Calculated properties

Crystal  Space group  Method  Remark  Result
Bi1 Ge1 Ta1  P4/nmm, no. 129  r²SCAN  -  volume of the conventional unit cell 122.3 Å³; number of formula units Z 2; volume per atom 20.38 Å³
Ge1 Pd2 Pt2 Si3  Pm, no. 6  GGA-PBE  -  conventional cell volume 125.0 Å³; number of formula units Z 1; volume per atom 15.62 Å³
Cu1 Mn1 P2 Y1  I-4m2, no. 119  MACE-MPA-0 (machine-learned potential)  not the ground state  cell volume 148.0 Å³; number of atoms in the cell 10
La2 P1 Sb2 Sc2  I4/mmm, no. 139  r²SCAN  -  volume of the unit cell (Z = 2) 390.8 Å³
Co3 Ge1 Ni1 Si3  R3, no. 146  GGA-PBE  -  conventional cell volume (hexagonal axes, Z = 3) 273.5 Å³; volume per atom 11.40 Å³
Sb6 Sn1 Te10  R-3m, no. 166  r2SCAN+rVV10  -  unit cell volume (hexagonal axes, 51 atoms) 1666 Å³
Br7 Cl1 Hf1 Zr1  P1, no. 1  PBE+D3(BJ)  -  cell volume 317.5 Å³; number of atoms in the cell 10
Mg4 S1 Se2 Te1  R3m, no. 160  vdW-DF3-opt2  -  unit cell volume (hexagonal axes) 506.9 Å³; number of formula units Z 3
Ca2 Ge2 Mn1  C2/m, no. 12  r²SCAN  -  volume of the conventional unit cell 449.4 Å³; number of atoms in the cell 20
Cs2GeSe3  C2/m  r2SCAN+rVV10  -  conventional cell volume (24 atoms) 887.0 Å³
rocksalt ZnO  -  GGA-PBE  -  volume of the conventional unit cell (8 atoms) 81.65 Å³; volume per atom 10.21 Å³
Li1 Pt1 Tl1 Zr1  F-43m, no. 216  GGA-PBEsol  -  unit cell volume 275.4 Å³; number of atoms in the cell 16
Ni2 Rb1 Se3  R-3m, no. 166  r²SCAN  -  volume of the conventional unit cell (hexagonal axes, 36 atoms) 870.1 Å³; volume per atom 24.17 Å³
Ag3 Ni1 Pt2  C2/m, no. 12  EAM (force field)  -  volume of the conventional unit cell (12 atoms) 178.8 Å³; volume per atom 14.90 Å³
Na1 Pb2 Se3  Immm, no. 71  r2SCAN+rVV10  -  conventional cell volume (Z = 2) 320.8 Å³
VRhGe  F-43m  r2SCAN+rVV10  -  unit cell volume (Z = 4) 189.1 Å³; volume per atom 15.76 Å³
Ir1 Si1 Ta1  Pnma, no. 62  PET-OMAD-S (machine-learned potential)  -  volume of the unit cell 174.4 Å³; number of formula units Z 4
LaRuGeSi  P21/m  vdW-DF3-opt1  -  unit-cell volume 155.7 Å³; number of formula units Z 2; volume per atom 19.46 Å³
Au3 La5  P63/mcm, no. 193  r²SCAN  -  volume of the unit cell (16 atoms) 482.4 Å³
TiW3  Immm  r²SCAN  -  cell volume 126.7 Å³; number of atoms in the cell 8
TiGe  F-43m  optB88-vdW  -  unit cell volume 200.6 Å³; number of atoms in the cell 8; volume per atom 25.08 Å³
Ca5LaC2  P4/nmm  r²SCAN  -  unit cell volume 534.4 Å³; number of atoms in the cell 16
Co1 Rh3 Ru4  P2/m, no. 10  r²SCAN  -  volume of the unit cell 107.0 Å³; number of formula units Z 1
Be1 K4 P2  R-3m, no. 166  r2SCAN+rVV10  -  cell volume V (hexagonal axes) 662.1 Å³; number of formula units Z 3